r2SCAN with HSE06 band edges predicts that Al at the Si position (Al(Si)) in MgGa2SiAs4 (I-42m) has a charge-state transition level (0/1-) referenced to the VBM of 0.04 eV and a charge-state transition level (0/1-) under the CBM of 1.51 eV.
hybrid DFT (HSE06) predicts that interstitial H (H(i)) in WO(P2O7) (C2/m) (remark: further charges may be stable) has a charge-state transition level (1+/0) referenced to the VBM of 2.79 eV and a charge-state transition level (1+/0) under the CBM of 0.81 eV.
r2SCAN with HSE06 band edges gives a missing Ba atom (v(Ba)) in Ba3P6O6N8 (P-3) (1a site at (0, 0, 0)) (remark: further charges may be stable) a charge-state transition level (1-/2-) referenced to the VBM of 0.96 eV and a charge-state transition level (1-/2-) under the CBM of 5.06 eV.
DFT (r2SCAN) gives Ca at the Zr position complexed with Ge at the Zr position (Ca(Zr)–Ge(Zr)) in m-zirconium dioxide a charge-state transition level (2-/4-) referenced to the VBM of 3.46 eV.
hybrid DFT (HSE06) gives K at the Ba position (K(Ba)) in Ba2Sn (Pnma) (crystallographic site 4c, frac. coords. [0.02, 0.25, 0.18]) a charge-state transition level (0/1-) referenced to the VBM of 0.00 eV and a charge-state transition level (0/1-) under the CBM of 0.36 eV.
r2SCAN with HSE06 band edges predicts that a Ti interstitial (Ti(i)) in TiSn3O8 (Immm) (remark: further charges may be stable) has a charge-state transition level (4+/3+) referenced to the VBM of 2.31 eV, a charge-state transition level (4+/3+) under the CBM of 1.45 eV, a charge-state transition level (3+/2+) referenced to the VBM of 3.18 eV and a charge-state transition level (3+/2+) under the CBM of 0.58 eV.
hybrid DFT (HSE06) gives F at the O position (F(O)) in melilite-type Ba2ZnGe2O7 (site (0.08, 0.18, 0.81), multiplicity 8, Wyckoff letter f) a charge-state transition level (1+/1-) referenced to the VBM of 3.57 eV and a charge-state transition level (1+/1-) under the CBM of 1.47 eV.
r2SCAN+rVV10 with HSE06 band edges predicts that a Te-on-Cd antisite defect (Te(Cd)) in ordered Hg0.25Cd0.75Te (P-43m) (remark: further charges may be stable) has a charge-state transition level (2+/1+) referenced to the VBM of 0.18 eV, a charge-state transition level (2+/1+) under the CBM of 0.94 eV, a charge-state transition level (1+/0) referenced to the VBM of 0.38 eV, a charge-state transition level (1+/0) under the CBM of 0.74 eV, a charge-state transition level (0/2-) referenced to the VBM of 1.10 eV and a charge-state transition level (0/2-) under the CBM of 0.02 eV.
hybrid DFT (HSE06) predicts that N at the S position (N(S)) in Se2S (C2) has a charge-state transition level (1+/0) referenced to the VBM of 0.21 eV, a charge-state transition level (1+/0) under the CBM of 1.84 eV, a charge-state transition level (0/1-) referenced to the VBM of 0.95 eV and a charge-state transition level (0/1-) under the CBM of 1.10 eV.
r2SCAN with HSE06 band edges gives a missing La atom (v(La)) in LaSi2P6 (Cmc21) (4a site at (0, 0.31, 0.98)) (remark: further charges may be stable) a charge-state transition level (0/3-) referenced to the VBM of 1.06 eV and a charge-state transition level (0/3-) under the CBM of 0.40 eV.
hybrid DFT (HSE06) gives S vacancy in ScInS2 (R-3m) a charge-state transition level (2+/0) referenced to the VBM of 0.61 eV and a charge-state transition level (2+/0) under the CBM of 0.23 eV.
r2SCAN with HSE06 band edges predicts that Si at the O position (Si(O)) in monoclinic gallium(III) oxide (Wyckoff position 4i (0.5, 0, 0.76)) (remark: further charges may be stable) has a charge-state transition level (2+/0) referenced to the VBM of 3.29 eV and a charge-state transition level (2+/0) under the CBM of 0.89 eV.
DD-RSH-CAM gives Al at the Ge position (Al(Ge)) in Ge(SeO3)2 (Pa-3) a charge-state transition level (1+/0) referenced to the VBM of 1.44 eV, a charge-state transition level (1+/0) under the CBM of 5.51 eV, a charge-state transition level (0/1-) referenced to the VBM of 1.74 eV and a charge-state transition level (0/1-) under the CBM of 5.21 eV.
r2SCAN with HSE06 band edges predicts that Cr at the Ga position (Cr(Ga)) in chalcopyrite GaAs0.5P0.5 (I-42d) has a charge-state transition level (1+/0) referenced to the VBM of 0.40 eV, a charge-state transition level (1+/0) under the CBM of 1.65 eV, a charge-state transition level (0/1-) referenced to the VBM of 1.01 eV, a charge-state transition level (0/1-) under the CBM of 1.04 eV, a charge-state transition level (1-/2-) referenced to the VBM of 1.74 eV and a charge-state transition level (1-/2-) under the CBM of 0.31 eV.
r2SCAN with HSE06 band edges gives Cl at the O position (Cl(O)) in La2TiO5 (Pnma) (crystallographic site 4c, frac. coords. [0.26, 0.25, 0.38]) a charge-state transition level (1+/0) referenced to the VBM of 4.09 eV, a charge-state transition level (1+/0) under the CBM of 1.04 eV, a charge-state transition level (0/1-) referenced to the VBM of 4.26 eV and a charge-state transition level (0/1-) under the CBM of 0.86 eV.
hybrid DFT (HSE06) gives Sn on Zn's site in ZnSnSbAs (Cc) (remark: further charges may be stable) a charge-state transition level (2+/1+) referenced to the VBM of 0.50 eV, a charge-state transition level (2+/1+) under the CBM of 0.01 eV, a charge-state transition level (1+/0) referenced to the VBM of 0.51 eV and a charge-state transition level (1+/0) under the CBM of 0.00 eV.
r2SCAN+rVV10 with HSE06 band edges gives P vacancy in NaP15 (P-1) (site 2i at 0.11 0.91 0.35) (remark: further charges may be stable) a charge-state transition level (1+/0) referenced to the VBM of 1.28 eV, a charge-state transition level (1+/0) under the CBM of 0.76 eV, a charge-state transition level (0/1-) referenced to the VBM of 1.41 eV and a charge-state transition level (0/1-) under the CBM of 0.63 eV.
r2SCAN with HSE06 band edges predicts that Mg at the Y position (Mg(Y)) in Y4Zr3O12 (P-1) (Wyckoff position 2i (0.3, 0.13, 0.61)) (remark: further charges may be stable) has a charge-state transition level (2+/0) referenced to the VBM of 0.88 eV, a charge-state transition level (2+/0) under the CBM of 4.95 eV, a charge-state transition level (0/1-) referenced to the VBM of 1.09 eV and a charge-state transition level (0/1-) under the CBM of 4.73 eV.
r2SCAN with HSE06 band edges gives interstitial H (H(i)) in CaGe4O9 (C2) a charge-state transition level (1+/1-) referenced to the VBM of 4.20 eV and a charge-state transition level (1+/1-) under the CBM of 0.97 eV.
r2SCAN with HSE06 band edges gives Sr at the Ag position (Sr(Ag)) in keutschite (AgCu2AsS4) a charge-state transition level (1+/0) referenced to the VBM of 1.18 eV and a charge-state transition level (1+/0) under the CBM of 0.01 eV.
r2SCAN with HSE06 band edges gives Tm on Ag's site in AgZn2InS4 (I-42m) (remark: further charges may be stable; 4f levels left out) a charge-state transition level (2+/0) referenced to the VBM of 1.94 eV and a charge-state transition level (2+/0) under the CBM of 0.24 eV.
DD-RSH-CAM gives F on O's site in Sr3GeO (Pnma) a charge-state transition level (1+/0) referenced to the VBM of 0.66 eV and a charge-state transition level (1+/0) under the CBM of 0.00 eV.
DFT (r2SCAN) gives Zr on Sc's site in amorphous Sc2O3 (mean over sites) (remark: the same calculation in HSE06 failed its lab check; a learned potential made the glass) a charge-state transition level (1+/0) referenced to the VBM of 3.89 eV and a charge-state transition level (0/1-) referenced to the VBM of 4.08 eV.
r2SCAN+rVV10 with HSE06 band edges gives N at the Te position (N(Te)) in ordered Sn0.5Ge0.5Te (R3m) (3a site at (0, 0, 0.78)) a charge-state transition level (0/1-) referenced to the VBM of 0.01 eV and a charge-state transition level (0/1-) under the CBM of 0.27 eV.